delta-Ni2Al3 (P-3m1) by EAM (force field) -> conventional cell volume (5 atoms) 78.66 Å³
α-Cl2Mg by rev-vdW-DF2 -> unit cell volume (hexagonal axes) 199.0 Å³, number of atoms in the cell 9